Lu$_{2}$BeO$_{4}$ (space group No. 62); DD-RSH-CAM with spin-orbit coupling; offset of the lowest direct gap above the band gap calculated with DD-RSH-CAM 0.00 eV
Cu$_{2}$MgSiSe$_{4}$ (space group No. 31); DD-RSH-CAM with spin-orbit coupling; offset of the lowest direct gap above the band gap calculated with DD-RSH-CAM 0.00 eV